Calculated properties

Crystal & Space group & Case & Theory & Result & measured \\
\hline
d-type potassium trifluorocuprate(II) & - & - & PBE & theoretical density 3.73 g/cm^3; energy relative to competing phases -33 meV atom⁻¹; cohesive energy 3.67 eV atom⁻¹ & - \\
I1 P1 Zn2 & I4̄2d, No. 122 & - & r2SCAN & theoretical density 4.66 g/cm^3; energy relative to competing phases -12 meV atom⁻¹; cohesive energy 2.35 eV atom⁻¹ & - \\
Ba1 Cd1 O1 Te1 & Cmc2₁, No. 36 & - & r2SCAN & theoretical density 5.61 g/cm^3; energy relative to competing phases 38 meV atom⁻¹; cohesive energy 3.76 eV atom⁻¹ & - \\
Ga4 Ni3 Si3 & Im3̄m, No. 229 & - & r2SCAN & theoretical density 6.41 g/cm^3; energy relative to competing phases 230 meV atom⁻¹; cohesive energy 4.04 eV atom⁻¹; electronic density of states at the Fermi level N(E_F) 0.43 per eV per atom & - \\
Ac1 B1 In2 Ru2 & P4/mmm, No. 123 & - & PBEsol & theoretical density 9.81 g/cm^3; electronic density of states at the Fermi level N(E_F) 0.28 per eV per atom & - \\
C3 I1 N1 & P2₁/m, No. 11 & - & r2SCAN+rVV10 & theoretical density 2.86 g/cm^3; energy relative to competing phases 864 meV atom⁻¹; cohesive energy 5.02 eV atom⁻¹ & - \\
Cu5SnSb3 & Imm2 & - & LDA & theoretical density 8.55 g/cm^3; electronic density of states at the Fermi level N(E_F) 0.38 per eV per atom & - \\
BN (boron nitride) & F4̄3m, No. 216 & -1.5% uniaxial strain along [110] & PBEsol & theoretical density 3.553 g/cm^3; average nearest-neighbour interatomic distance 1.549 angstrom; shortest B–neighbor distance in the first coordination shell 1.549 angstrom; longest B bond length in the first coordination shell 1.563 angstrom; mean lateral strain ε_lat 0.165 % & unstrained BN (cubic, F-43m): density = 3.48 g/cm³ (theoretical full density) \\
Ge1 Te1 Th1 & I4/mmm, No. 139 & - & r2SCAN+rVV10 & theoretical density 8.83 g/cm^3; cohesive energy 5.46 eV atom⁻¹; electronic density of states at the Fermi level N(E_F) 0.20 per eV per atom & Ge1 Te1 Th1 (tetragonal): density = 8.97 g/cm³ (powder, X-ray density) \\
N4 Nb1 Zn3 & P4̄3m, No. 215 & - & r2SCAN & theoretical density 5.80 g/cm^3; energy relative to competing phases 149 meV atom⁻¹; cohesive energy 4.08 eV atom⁻¹; electronic density of states at the Fermi level N(E_F) 0.57 per eV per atom & - \\
Ag2 Ba1 Sb1 Sn1 & I4mm, No. 107 & - & PBEsol & theoretical density 7.54 g/cm^3; electronic density of states at the Fermi level N(E_F) 0.28 per eV per atom & - \\
Gd4C2OSe & R-3m & - & r2SCAN & theoretical density 8.46 g/cm^3; energy relative to competing phases 36 meV atom⁻¹; cohesive energy 6.11 eV atom⁻¹; electronic density of states at the Fermi level N(E_F) 0.07 per eV per atom & - \\